DFT results

Co4H [Pm-3m, No. 221] was studied in r2SCAN meta-GGA, where its ρ equals 8.75 g/cm^3, its cohesive energy equals 4.17 eV per atom and its density of states at the Fermi energy equals 0.61 per eV per atom. Within HSE06 hybrid DFT, manganese on the tantalum site (Mn_Ta) in TaNb2Al [P4/mmm, No. 123] (1 out of 8) is found to have a density of electronic states g(E) within roughly 0.4 eV on either side of the Fermi level of 0.546 states/eV per atom. Zr4Al [I4/mmm, No. 139] was studied in r2SCAN meta-GGA, where its ρ equals 5.966 g/cm^3, its mean NN distance equals 3.063 Å, its a-axis lattice constant equals 3.174 Å, its cell length c equals 21.66 Å and its avg. NN distance at the Zr site (14 neighbors) equals 3.323 Å. Within r²SCAN with HSE06 band edges, a scandium-on-calcium antisite (Sc_Ca) in CaSc2S4 [Pnma, No. 62] (defect formation energy minimized over growth conditions) is found to have a formation energy with the Fermi level at midgap of 0.17 eV. BiSb3Ge2O10 [P1] was studied in r2SCAN meta-GGA, where its one-third of the trace of the high-frequency dielectric tensor equals 4.512 and its n_∞ (orientational average) equals 2.124. cubic CdTe(100) on cubic PbS(100) was studied in r²SCAN+rVV10, where its work of separation equals 0.431 J/m2, its smallest cross-interface atomic separation equals 2.64 Å and its interface dipole (ID) equals 0.865 eV. CTGS (catangasite) was studied in r2SCAN meta-GGA, where its bulk modulus B_0 equals 113 GPa. Within r2SCAN meta-GGA, La2Mn2C3 [C2/m] is found to have a maximum local spin magnetic moment μ_spin within a sphere of 1.62 Bohr magnetons. Within r2SCAN meta-GGA, Hf3NiIr2ZnAl2 [Amm2, No. 38] is found to have a density of states at the Fermi level of 0.53 per eV per atom. LaNiIrSnP [P4/nmm, No. 129] was studied in r2SCAN meta-GGA, where its bulk modulus B_0 equals 145 GPa. Within r2SCAN meta-GGA, UPdSb [P63/mmc, No. 194] is found to have a principal EFG component V_zz at the Pd site of 7.46 ×10²¹ V/m², an asymmetry parameter of the electric field gradient at Pd of 0.11, a modulus of the palladium nuclear quadrupole coupling e²Qq/h of 119 MHz, a highest ν_NQR(Pd) of 35.6 MHz, a principal EFG component V_zz at the Sb site of -9.39 ×10²¹ V/m² and an asymmetry parameter of the electric field gradient at Sb of 0.06. Within r²SCAN shifted to the HSE06 gap, potassium fluorotantalate [P21/c, No. 14] is found to have a static index of refraction (electronic only) of 1.47, an ion-clamped dielectric constant of 2.16, an index of refraction n for 589 nm light of 1.48, an optical anisotropy Δn in the long-wavelength limit of 0.005, a 589 nm birefringence of 0.006 and an Abbe value of 81. In the lab, it shows a refractive index of 1.414 (single crystal, at 589 nm, least principal value).